DFT results

We ran HSE06 on ZrTeI2 (C2/m, no. 12) and found that its volume is 41.9 Å³ per atom.
When thallium indium chloride (TlInCl2) (P2_1/m, no. 11) is calculated with r2SCAN+rVV10, the volume is 28.9 Å³ per atom.
We ran MEAM (force field) on TiAl intermetallic (P4/nmm, no. 129) (4:4 superlattice) and found that its volume is 17.0 Å³ per atom.
When zirconium vanadium nitride (Zr2VN3) (P-3m1, no. 164) is calculated with PBEsol (remark: doubtful), the volume is 10.7 Å³ per atom.
When In2NSb (R3m, no. 160) is calculated with r2SCAN, the volume is 24.1 Å³ per atom.
When Na2Tl2P2S6 (C2/m) is calculated with r2SCAN+rVV10, the volume is 25.2 Å³ per atom.
When Ge3Si (P-4m2, no. 115) (ε_[001] = +4.5%, uniaxial) is calculated with PBEsol, the volume is 22.5 Å³ per atom.
We ran PBE on yttrium cobalt boride (YCo2B6) (Cmmm, no. 65) and found that its volume is 9.2 Å³ per atom.